Simulation summary

According to SCC-DFTB (tight binding), c-silicon has an energy relative to the lonsdaleite structure of -9.84 meV/atom.